rutile vanadium(IV) oxide; PBEsol; volume of the unit cell (6 atoms): 57.66 Å³
Hf-Pt-Ag compound HfPt₂Ag in P4/mmm; r²SCAN+SOC; volume of the unit cell (Z = 1): 67.68 Å³